AgCo2AlTe4 (I-42m) was studied in r²SCAN (remark: not the ground state; doubtful: the cell is unstable against strain in DFT), where its elastic constant C11 equals 16.81 GPa, its elastic constant C12 equals 117.7 GPa, its elastic constant C13 equals 56.21 GPa, its elastic constant C33 equals 73.49 GPa and its elastic constant C44 equals 14.78 GPa.

Within r2SCAN+rVV10, CaYAgTe2S (Cmcm) is found to have an average Bader volume of Ag of 20.4 Å^3, an average Bader volume of Ca of 14.9 Å^3, an average Bader volume of Y of 15.5 Å^3, an average Bader volume of Te of 39.8 Å^3 and an average Bader volume of S of 26.9 Å^3.

Within HSE06+D3(BJ), In2Ga2STe3 (Pm) is found to have a reciprocal of the direction-averaged inverse hole effective mass of 0.280 mₑ, a Hill shear modulus of 18.79 GPa, an aggregate Young's modulus Y (VRH) of 46.42 GPa, a highest Γ-point phonon frequency of the simulation cell of 286.7 1/cm and a ν_VRH of 0.235.

The Mössbauer signal from 119Sn nuclei in Ni5SnTe2 (I4/mmm) was studied in r2SCAN+rVV10, where its isomer shift (IS) at the Sn site relative to CaSnO3 or SnO2 equals 1.33 mm/s, its QS(Sn) equals 0.24 mm/s, its tin electric field gradient (V_zz) equals -2.85 ×10²¹ V/m² and its η of the EFG at Sn equals 0.00.